ordered SrIn2Ga1.5Al0.5 [P-4m2] by DFT-r2SCAN → C_abs/V of a small sphere in water (400–700 nm) 10 μm²/μm³, C_abs/V of a small sphere in water (700–1350 nm) 4.6 μm²/μm³
CaRuN3 [P2/m] by DFT-r2SCAN → C_abs/V of a small sphere in water (400–700 nm) 24 μm²/μm³, C_abs/V of a small sphere in water (700–1350 nm) 7.4 μm²/μm³
Dy2Zn17 [R-3m] by DFT-r2SCAN → C_abs/V of a small sphere in water (400–700 nm) 8.8 μm²/μm³, C_abs/V of a small sphere in water (700–1350 nm) 4.3 μm²/μm³
LaZrTaN3 [P21/m] by DFT-r2SCAN → C_abs/V of a small sphere in water (400–700 nm) 14 μm²/μm³, C_abs/V of a small sphere in water (700–1350 nm) 8.2 μm²/μm³